{"compound": "trigonal In2Ga2SSe3", "space_group": "P3m1, No. 156", "method": "r2SCAN+D4", "unit cell volume [Å³]": 210.5, "number of formula units Z": 1, "volume per atom [Å³]": 26.31}
{"compound": "monoclinic Sc2GeSiO7", "space_group": "Cm, No. 8", "method": "SevenNet-0+D3(BJ) (machine-learned potential)", "unit cell volume (Z = 2) [Å³]": 266.3, "volume per atom [Å³]": 12.11}